First-principles data

Hf5MoNi4 (P4/mmm)
functional: PBEsol
B_0: 164 GPa